Simulation summary

1. orthorhombic tantalum nickel phosphide (TaNiP) in Pnma, (010) facet, slab thickness = 3.6 Å: PBEsol+DMFT maximum dynamically screened moment of a d shell in the paramagnetic state 0.045 Bohr magnetons, maximum short-time (τ = 0) d-shell moment 1.011 Bohr magnetons, quasiparticle mass renormalization 1.105
2. melt-quenched amorphous In–As–Se (17 at.% In, 29 at.% As and 54 at.% Se): DFT (r2SCAN) (remark: a learned potential made the glass) εs 15.878
3. tetragonal Cu-Au-Zn compound CuAu5Zn8 in I-4: DFT (r2SCAN) reflectivity for light of wavelength 450 nm 76 %, reflectivity for light of wavelength 550 nm 75 %, reflectivity for light of wavelength 633 nm 77 %, reflectivity for light of wavelength 650 nm 78 %
4. rhombohedral barium magnesium platinum oxide (Ba3MgPtO6) in R-3c, (10-11) facet, outermost layer Ba, subsurface O, from the bulk band edges: DFT (r2SCAN) conduction band minimum below the vacuum level 0.66 eV
5. Y3AuZn2 in P-3m1, (11-20) surface, 7.5 Å film: hybrid DFT (HSE06) density of states N(E) averaged over approximately EF ± 0.2 eV 0.799 states/eV per atom
6. tetragonal copper magnesium oxide (CuMgO2) in I41/amd: DFT (r2SCAN) 11 component of the elastic stiffness tensor in Voigt notation 399 GPa, 12 component of the elastic stiffness tensor in Voigt notation 111 GPa, 13 component of the elastic stiffness tensor in Voigt notation 88.8 GPa, 33 component of the elastic stiffness tensor in Voigt notation 160 GPa, 44 component of the elastic stiffness tensor in Voigt notation 68.2 GPa, 66 component of the elastic stiffness tensor in Voigt notation 107 GPa
7. tetragonal Ni-Ir-Zn compound Ni12IrZn3 in P4/mmm: r2SCAN + SOC μ₀M_spin 0.45 T
8. monoclinic WTe2Cl6 in P21/c: r2SCAN+U+rVV10 minimum W–Cl interatomic distance 2.28 angstrom, shortest Te–Te bond length 2.70 angstrom
9. rhombohedral Sc2SbTe in R-3m: DFT (r2SCAN) mean specific surface energy of the Wulff polyhedron 0.49 J m-2, proportion of the equilibrium particle surface occupied by the dominant facet type 99 %, flatness of the crystal's equilibrium form 1, particle elongation (Gibbs–Wulff construction) 1, sphericity of the Wulff shape 0.81, nanoparticle formation energy (size 5 nm) -1.120 eV atom⁻¹
10. orthorhombic thallium copper scandium sulfide (TlCuSc2S4) in Cmcm: DFT (r2SCAN) occupation n_6s per Tl atom 1.9, centre of gravity of the occupied Tl 6s states with respect to the top of the valence band -4.58 eV, occupation n_6p per Tl atom 1.0, occupation n_3d per Cu atom 9.7, centre of gravity of the occupied Cu 3d states with respect to the top of the valence band -2.53 eV, occupation n_3d per Sc atom 1.6
11. tetragonal Ca-Ta-Rh compound CaTaRh2(100) surface in P4/mmm, outermost layer CaTa, subsurface 2 Rh: DFT (r2SCAN) WF 2.85 eV
12. rhombohedral yttrium silicide (Y3Si) in R-3m: revTPSS density of states N(E) averaged over approximately EF ± 0.2 eV 1.762 states/eV per atom, average band velocity magnitude at EF 2.026 10⁵ m/s